At the DFT-r2SCAN level, ScRuCuIn (Pmmm, orthorhombic) shows a convex hull distance ΔE_hull of 67 meV/atom, a crystal binding energy relative to isolated atoms of 4.48 eV per atom, a D(EF) of 0.53 per eV per atom, an unrenormalised electronic heat capacity coefficient of 4.96 mJ/(mol K²) and a density of 8.27 g/cc.
At the r²SCAN+rVV10 level, Y4AgTeSe2 (P2/m, monoclinic) shows a convex hull distance ΔE_hull of 66 meV/atom, a crystal binding energy relative to isolated atoms of 5.01 eV per atom, a D(EF) of 0.56 per eV per atom, an unrenormalised electronic heat capacity coefficient of 10.64 mJ/(mol K²), a density of 6.08 g/cc and a formation energy E_f calculated with spin–orbit coupling (SOC) of -1.452 eV per atom.